First-principles data

r²SCAN+rVV10 gives CaThSb2 in R-3m a unit cell volume (hexagonal axes) of 391.6 Å³ and a number of atoms in the cell of 12.